Calculated properties

[HSE12s] orthorhombic CaMg in Cmmm (remark: doubtful: it includes the strain energy of another functional's geometry): alloy formation energy referenced to the P63/mmc phases of magnesium and calcium = -69.53 meV per atom